Simulation summary

* IrNi₁₂Ge₃ (P4/mmm): r2SCAN μ0M 0.30 T, spin polarization at the Fermi level -50 %
* FePdO4 (I41md): r²SCAN+U μ0M 0.77 T, spin polarization at the Fermi level 19 %